Calculated properties

compound  space group  method  result
orthorhombic Zr4HfN6  Cmcm, orthorhombic  r²SCAN  per-atom electron population of the occupied Hf(5d) states 2.0; occupied Hf 5d band center relative to the Fermi level -4.74 eV; per-atom electron population of the occupied Zr(4d) states 2.2; occupied Zr 4d band center relative to the Fermi level -4.60 eV; per-atom electron population of the occupied N(2p) states 4.2; occupied N 2p band center relative to the Fermi level -4.58 eV
orthorhombic Zn5AuSc6  Cmmm, orthorhombic  r²SCAN  per-atom electron population of the occupied Sc(3d) states 2.1; occupied Sc 3d band center relative to the Fermi level -1.71 eV; per-atom electron population of the occupied Au(5d) states 9.5; occupied Au 5d band center relative to the Fermi level -5.35 eV; per-atom electron population of the occupied Zn(3d) states 9.9; occupied Zn 3d band center relative to the Fermi level -7.29 eV
orthorhombic Ga2Ir3Mn  Cmmm, orthorhombic  r²SCAN  per-atom electron population of the occupied Ga(4p) states 2.3; occupied Ga 4p band center relative to the Fermi level -5.17 eV
triclinic Au2Pt2Pd3  P-1, triclinic  r²SCAN  per-atom electron population of the occupied Pd(4d) states 9.3; occupied Pd 4d band center relative to the Fermi level -2.37 eV; per-atom electron population of the occupied Pt(5d) states 9.0; occupied Pt 5d band center relative to the Fermi level -2.76 eV; per-atom electron population of the occupied Au(5d) states 9.7; occupied Au 5d band center relative to the Fermi level -4.14 eV
orthorhombic ZrHf3Ge2  Fmm2, orthorhombic  r²SCAN  per-atom electron population of the occupied Hf(5d) states 3.1; occupied Hf 5d band center relative to the Fermi level -1.61 eV; per-atom electron population of the occupied Zr(4d) states 3.1; occupied Zr 4d band center relative to the Fermi level -1.57 eV; per-atom electron population of the occupied Ge(4s) states 1.3; occupied Ge 4s band center relative to the Fermi level -9.10 eV
InGaHfF6  C2  r²SCAN  per-atom electron population of the occupied In(5s) states 1.9; indium 5s band centre (filled states only, valence band top at zero) -1.07 eV; per-atom electron population of the occupied In(5p) states 0.4; indium 5p band centre (filled states only, valence band top at zero) -4.07 eV; per-atom electron population of the occupied Ga(4s) states 1.8; gallium 4s band centre (filled states only, valence band top at zero) -1.70 eV
tetragonal Al2PdIr2CrTi2  P-4m2, tetragonal  r²SCAN  per-atom electron population of the occupied Ti(3d) states 2.8; occupied Ti 3d band center relative to the Fermi level -2.73 eV; per-atom electron population of the occupied Cr(3d) states 5.2; occupied Cr 3d band center relative to the Fermi level -2.06 eV; per-atom electron population of the occupied Ir(5d) states 8.0; occupied Ir 5d band center relative to the Fermi level -3.68 eV
BaGa2As  Cm  r²SCAN+rVV10  per-atom electron population of the occupied Ba(5p) states 5.9; occupied Ba 5p band center relative to the Fermi level -13.94 eV; per-atom electron population of the occupied Ga(4s) states 1.2; occupied Ga 4s band center relative to the Fermi level -6.40 eV; per-atom electron population of the occupied Ga(4p) states 2.2; per-atom electron population of the occupied As(4s) states 1.6
trigonal Rb3YAs2O8  P-3m1, trigonal  r²SCAN  per-atom electron population of the occupied Rb(4p) states 6.0; rubidium 4p band centre (filled states only, valence band top at zero) -8.81 eV; per-atom electron population of the occupied Y(4d) states 1.2; yttrium 4d band centre (filled states only, valence band top at zero) -3.08 eV; per-atom electron population of the occupied As(4s) states 0.5; arsenic 4s band centre (filled states only, valence band top at zero) -7.80 eV
tetragonal Zn4Mg3Sc  I4/mmm, tetragonal  r²SCAN  per-atom electron population of the occupied Sc(3d) states 2.5; occupied Sc 3d band center relative to the Fermi level -1.66 eV; per-atom electron population of the occupied Zn(3d) states 10; occupied Zn 3d band center relative to the Fermi level -7.57 eV
orthorhombic Ga4In3Au4  Immm, orthorhombic  r²SCAN  per-atom electron population of the occupied Ga(4s) states 1.3; occupied Ga 4s band center relative to the Fermi level -6.13 eV; per-atom electron population of the occupied Ga(4p) states 2.1; occupied Ga 4p band center relative to the Fermi level -3.96 eV
cubic SnPdNiMg  F-43m, cubic  r²SCAN  per-atom electron population of the occupied Ni(3d) states 9.1; occupied Ni 3d band center relative to the Fermi level -1.59 eV; per-atom electron population of the occupied Pd(4d) states 9.5; occupied Pd 4d band center relative to the Fermi level -3.70 eV; per-atom electron population of the occupied Sn(5s) states 1.5; occupied Sn 5s band center relative to the Fermi level -8.47 eV
C12H15Cl3NO5P  P21  r²SCAN+rVV10  per-atom electron population of the occupied O(2p) states 4.6; oxygen 2p band centre (filled states only, valence band top at zero) -3.28 eV; per-atom electron population of the occupied N(2p) states 3.2; nitrogen 2p band centre (filled states only, valence band top at zero) -4.44 eV; per-atom electron population of the occupied Cl(3p) states 5.0; chlorine 3p band centre (filled states only, valence band top at zero) -3.03 eV
cubic AlIrCoZr  F-43m, cubic  r²SCAN  per-atom electron population of the occupied Al(3p) states 2.4; occupied Al 3p band center relative to the Fermi level -3.57 eV
monoclinic Zn3W2V4C3  C2/c, monoclinic  r²SCAN  per-atom electron population of the occupied C(2p) states 3.3; occupied C 2p band center relative to the Fermi level -5.35 eV
trigonal Ac2O2CN2  P-3m1, trigonal  r²SCAN  per-atom electron population of the occupied O(2p) states 4.7; oxygen 2p band centre (filled states only, valence band top at zero) -1.43 eV; per-atom electron population of the occupied N(2p) states 3.8; nitrogen 2p band centre (filled states only, valence band top at zero) -2.65 eV
monoclinic ZnCuIr2  C2/m, monoclinic  r²SCAN  per-atom electron population of the occupied Ir(5d) states 8.1; occupied Ir 5d band center relative to the Fermi level -3.04 eV; per-atom electron population of the occupied Cu(3d) states 9.7; occupied Cu 3d band center relative to the Fermi level -2.85 eV; per-atom electron population of the occupied Zn(3d) states 10; occupied Zn 3d band center relative to the Fermi level -7.39 eV
tetragonal GaInCu2S4  I-42m, tetragonal  r²SCAN  per-atom electron population of the occupied Cu(3d) states 9.8; copper 3d band centre (filled states only, valence band top at zero) -1.80 eV; per-atom electron population of the occupied In(5s) states 1.0; indium 5s band centre (filled states only, valence band top at zero) -7.25 eV; per-atom electron population of the occupied In(5p) states 1.5; per-atom electron population of the occupied Ga(4s) states 1.0
monoclinic Cu2Sr3As4  C2/m, monoclinic  r²SCAN  per-atom electron population of the occupied Cu(3d) states 9.8; occupied Cu 3d band center relative to the Fermi level -3.38 eV; per-atom electron population of the occupied As(4s) states 1.7; occupied As 4s band center relative to the Fermi level -11.06 eV; per-atom electron population of the occupied As(4p) states 4.3; occupied As 4p band center relative to the Fermi level -3.00 eV
Fe3Ni2Pd3  Pmmm  r²SCAN  per-atom electron population of the occupied Fe(3d) states 6.5; occupied Fe 3d band center relative to the Fermi level -3.38 eV; per-atom electron population of the occupied Ni(3d) states 8.8; occupied Ni 3d band center relative to the Fermi level -2.01 eV; per-atom electron population of the occupied Pd(4d) states 9.3; occupied Pd 4d band center relative to the Fermi level -3.61 eV
Ag2SnAsS4  P1  r²SCAN  per-atom electron population of the occupied Ag(4d) states 9.8; occupied Ag 4d band center relative to the Fermi level -3.52 eV; per-atom electron population of the occupied Sn(5s) states 1.6; occupied Sn 5s band center relative to the Fermi level -6.17 eV; per-atom electron population of the occupied Sn(5p) states 1.8; per-atom electron population of the occupied As(4s) states 1.8
monoclinic C7H4N2O2S2  P2_1/c, monoclinic  r²SCAN+rVV10  per-atom electron population of the occupied C(2p) states 2.6; carbon 2p band centre (filled states only, valence band top at zero) -5.19 eV; per-atom electron population of the occupied H(1s) states 0.6; hydrogen 1s band centre (filled states only, valence band top at zero) -6.54 eV; per-atom electron population of the occupied O(2p) states 4.4; oxygen 2p band centre (filled states only, valence band top at zero) -3.53 eV
orthorhombic bismuth antimonide (BiSb)  Imm2, orthorhombic  r²SCAN+rVV10  per-atom electron population of the occupied Bi(6s) states 1.9; occupied Bi 6s band center relative to the Fermi level -11.08 eV; per-atom electron population of the occupied Bi(6p) states 2.9; occupied Bi 6p band center relative to the Fermi level -3.22 eV; per-atom electron population of the occupied Sb(5s) states 1.8; occupied Sb 5s band center relative to the Fermi level -9.12 eV
Mg4InSn4  I4/m  r²SCAN  per-atom electron population of the occupied In(5s) states 1.6; occupied In 5s band center relative to the Fermi level -5.33 eV; per-atom electron population of the occupied In(5p) states 2.7; occupied In 5p band center relative to the Fermi level -3.00 eV; per-atom electron population of the occupied Sn(5s) states 1.8; occupied Sn 5s band center relative to the Fermi level -6.82 eV